HSE06 run on HgBaF4 (R-3m) finished: computed least direct gap = 4.41 eV
HSE06 run on alpha-AgSbS2 (C2/c) finished: computed least direct gap = 2.42 eV, density = 4.90 g/cm³, energy above competing phases = -19 meV/atom [expt.: band gap 1.7 eV (miargyrite), density 5.26 g/cm³ (miargyrite)]
r2SCAN run on In3LaO6 (R-3) finished: computed least direct gap = 3.03 eV
r2SCAN+rVV10 run on zinc-blende ZnSe (F-43m) finished: computed least direct gap = 1.88 eV [expt.: band gap 2.58 eV (298 K, direct)]